DFT results

formula; symmetry; method; result
TlCeCu2F8; I422; r²SCAN+U; "unit-cell volume 366.7 Å³; number of formula units Z 2"
Ag2ZnSiO4; Pc; DFT (r2SCAN); unit-cell volume (16 atoms) 207.7 Å³
La6Pb3O2; I4/mmm; r²SCAN+rVV10; "unit-cell volume (Z = 2) 644.1 Å³; volume per atom 29.28 Å³"
layered LiCoO2; -; DFT (PBE); unit-cell volume (hexagonal axes, Z = 3) 98.52 Å³
WPtSe4; P2/m; rVV10; "unit-cell volume 135.6 Å³; number of atoms in the cell 6"
ordered Ga0.75Al0.25P0.5As0.5; P3m1; DFT (PBEsol); "unit-cell volume 171.5 Å³; number of atoms in the cell 8"
SrZnC2N4; Cmcm; DFT (PBEsol); unit-cell volume (Z = 4) 450.9 Å³
ordered Ba1.5Sr0.5CaMoO6; P-4m2; DFT (r2SCAN); "unit-cell volume (20 atoms) 291.6 Å³; volume per atom 14.58 Å³"
Sc5Pd2Bi; I4/mcm; DFT (r2SCAN); "unit-cell volume 689.6 Å³; number of formula units Z 4"
NaCa2Pt2; Immm; DFT (r2SCAN); "unit-cell volume 227.7 Å³; number of atoms in the cell 10"
HgZn3STe3; P3m1; hybrid DFT (HSE06); "unit-cell volume 225.5 Å³; number of formula units Z 1"
LiB6C; Amm2; r²SCAN+rVV10; unit-cell volume (32 atoms) 242.2 Å³